Task: estimate the r²SCAN+rVV10 with HSE06 band edges result for Ag2Al2Se3Te [C2].
Answer: p-type doping limit above the VBM 0.08 eV and n-type doping limit (E_CBM − EF) 0.90 eV

Task: estimate the r²SCAN with HSE06 band edges result for Cu2O7Sr4 [P2_1/c].
Answer: p-type doping limit above the VBM 0.80 eV and n-type doping limit (E_CBM − EF) -0.73 eV

Q: What does r²SCAN with HSE06 band edges give for S3SeZn4 [P-43m]?
A: The p-type doping limit above the VBM is -0.29 eV and the n-type doping limit (E_CBM − EF) is 0.02 eV.

Task: estimate the r²SCAN with HSE06 band edges result for S5Th2 [Pbcn].
Answer: p-type doping limit above the VBM -0.01 eV and n-type doping limit (E_CBM − EF) 1.06 eV

Task: estimate the r²SCAN with HSE06 band edges result for Li8Nb7O24Ta [R3] (remark: only lower bounds).
Answer: p-type doping limit above the VBM 2.21 eV and n-type doping limit (E_CBM − EF) 0.49 eV

Q: What does r²SCAN with HSE06 band edges give for alpha-gallium fluoride (remark: only lower bounds)?
A: The p-type doping limit above the VBM is 0.47 eV and the n-type doping limit (E_CBM − EF) is -0.50 eV.

Task: estimate the r²SCAN+rVV10 with HSE06 band edges result for Ag2GaInTe4 [I-4].
Answer: p-type doping limit above the VBM -0.13 eV and n-type doping limit (E_CBM − EF) 0.38 eV

Q: What does r²SCAN+rVV10 with HSE06 band edges give for Rb2Te3 [Pnma]?
A: The p-type doping limit above the VBM is -0.47 eV.

Q: What does r²SCAN+rVV10 with HSE06 band edges give for AgZnInSe3 [Cm]?
A: The p-type doping limit above the VBM is 0.10 eV and the n-type doping limit (E_CBM − EF) is 0.01 eV.

Q: What does r²SCAN with HSE06 band edges give for yttrium pentaphosphate [C2/c] (remark: only lower bounds)?
A: The p-type doping limit above the VBM is 0.50 eV and the n-type doping limit (E_CBM − EF) is 2.09 eV.

Q: What does r²SCAN with HSE06 band edges give for K6O7Si2 [P2_1/c] (remark: only lower bounds)?
A: The p-type doping limit above the VBM is 0.45 eV and the n-type doping limit (E_CBM − EF) is 0.76 eV.

Q: What does r²SCAN+rVV10 with HSE06 band edges give for AgBiP2S6 [P-1]?
A: The p-type doping limit above the VBM is 0.38 eV and the n-type doping limit (E_CBM − EF) is 0.34 eV.